DFT results

Compound; Space group; Method; Result
Fe₃Ni₅; #65; DFT-r2SCAN; cell volume V (Z = 2) 176.2 Å³
Hf2Cr3Si; P63/mmc; DFT-PBE; "cell volume V (Z = 2) 177.5 Å³; volume per atom 14.79 Å³"
tungsten digermanide; #139; MS0; unit cell volume (6 atoms) 89.14 Å³
ScGaN₂; #59; DFT-PBE; "unit cell volume 85.51 Å³; number of formula units Z 2"
PbSO3; P21/m; DFT-PBEsol; "unit-cell volume 144.5 Å³; number of atoms in the cell 10"
Zn₃GeO₅; #29; DFT-r2SCAN; "unit cell volume 902.2 Å³; number of atoms in the cell 72"
scheelite-type CaZnF₄; -; DFT-PBEsol; "volume of the conventional unit cell (24 atoms) 303.1 Å³; volume per atom 12.63 Å³"
Ba₃ScSn₂O₉; #164; MACE-MPA-0 (machine-learned potential); cell volume (Z = 1) 222.5 Å³
TiRu₂NiSi₂; #99; DFT-PBEsol; "volume of the conventional unit cell 75.51 Å³; number of formula units Z 1"
HgInBr; #216; DFT-PBEsol; "unit cell volume 394.8 Å³; number of atoms in the cell 12; volume per atom 32.90 Å³"
RbCrCl₃; #9; r2SCAN+U; "unit-cell volume 1052 Å³; number of atoms in the cell 40; volume per atom 26.30 Å³"
Sn5CGe4; Imm2; PET-OMat-S (machine-learned potential); "conventional cell volume 536.1 Å³; number of atoms in the cell 20"
Li6CoSn2; P-62m; DFT-PBEsol; "unit cell volume 153.4 Å³; number of formula units Z 1"
SrAu5; F-43m; DFT-HSE06; "volume of the unit cell 495.4 Å³; number of formula units Z 4; volume per atom 20.64 Å³"
Na₂MnSnCl₆; #146; DFT (LDA); "unit cell volume (hexagonal axes, Z = 3) 709.1 Å³; volume per atom 23.64 Å³"
Nb₂Au₄Cd₃; #164; PET-MAD-S 1.6 (machine-learned potential); "unit cell volume 165.9 Å³; number of formula units Z 1; volume per atom 18.44 Å³"
SrCa₃Ga₂; #99; DFT-PBEsol; "volume of the unit cell (6 atoms) 182.8 Å³; volume per atom 30.46 Å³"
RaSr2S3; P-3m1; PET-MAD-S 1.6 (machine-learned potential); "volume of the conventional unit cell (Z = 1) 181.0 Å³; volume per atom 30.17 Å³"
L12 HfRh₃; -; DFT-PBE; cell volume V (Z = 1) 61.44 Å³
YSc₃Al₄Ge₄; #8; N12; "unit cell volume 428.6 Å³; number of formula units Z 2"
RbNbF₃; #221; DFT-PBE; "volume of the conventional unit cell 82.66 Å³; number of atoms in the cell 5"
AgCuAl₂; #25; BEEF-vdW; cell volume V (4 atoms) 61.92 Å³
KYIn₂I₅Cl; #1; PET-MAD-S 1.6 (machine-learned potential); "volume of the conventional unit cell 443.8 Å³; number of atoms in the cell 10"
Ga4N3P; P3m1; DFT-PBE; conventional cell volume (8 atoms) 110.3 Å³